| Crystal | Symmetry | Case | Theory | Result |
|---|---|---|---|---|
| B2 Bi2 O7 Zn1 | No. 32 | - | rev-vdW-DF2 | bulk modulus 101 GPa |
| Ibam Ti6Ge5(010) on Pnma Ca2Sn(001) | - | - | r²SCAN+rVV10 | shortest distance across 2.85 Å; interface dipole 1.16 eV |
| Al1 Nb12 Sn3 | No. 47 | - | r2SCAN meta-GGA | states at the Fermi level per eV per atom of its element (Nb 4d) 1.56; states at the Fermi level per eV per atom of its element (Al 3p) 0.53; states at the Fermi level per eV per atom of its element (Sn 5s) 0.036; states at the Fermi level per eV per atom of its element (Sn 5p) 0.36 |
| La1 Rh2 Si1 Zn1 | No. 129 | - | r2SCAN meta-GGA | wavelength (dip in reflectance) 480 nm; reflectance (dip in reflectance) 48 % |
| CsMnP2Se7 | C2 | - | r²SCAN+rVV10 | magnetic moment 0.4 μB/atom |
| F3 H1 Si1 | No. 36 | under an applied pressure of 1.5 GPa | SevenNet-0+D3(BJ) (machine-learned potential) | lowest optical phonon at the zone centre (negative if imaginary) 29.61 cm⁻¹ |
| Lu5Ge3 | P63/mcm | - | r2SCAN meta-GGA | reflectance (450 nm) 47 %; reflectance (550 nm) 49 %; reflectance (633 nm) 49 %; reflectance (650 nm) 49 % |
| Fm-3m Ca(100) on Fddd TiSi2(001), fit 3 | - | - | r²SCAN+rVV10 | work of separation 1.69 J/m²; shortest distance across 2.84 Å; contact potential -0.854 eV |